Task: estimate the DFT-r2SCAN result for CeMgPa2O8 (I-4m2).
Answer: elastic constant (C11) 378 GPa, elastic constant (C12) 100 GPa, elastic constant (C13) 99.9 GPa, elastic constant (C33) 408 GPa, elastic constant (C44) 36.0 GPa and elastic constant (C66) 31.8 GPa

Task: estimate the PBEsol+DMFT result for the (100) face of monoclinic manganese iron silicide MnFeSi2 (P21) (slab thickness = 8.9 Å).
Answer: largest lasting moment of a d shell in the paramagnet 2.830 μB and largest instantaneous moment of a d shell 3.110 μB

Q: What does DD-RSH-CAM give for monoclinic strontium nickel fluoride SrNi2F6 (C2/m)?
A: The computed band gap is 11.03 eV.

Task: estimate the DFT-HSE06 result for Sn on Hf's site next to Ti on Hf's site in monoclinic HfO2 (P21/c).
Answer: metastable transition level above valence band (-1/-2) 4.89 eV, metastable transition level below conduction band (-1/-2) 0.80 eV, metastable transition level above valence band (-2/-3) 4.40 eV and metastable transition level below conduction band (-2/-3) 1.29 eV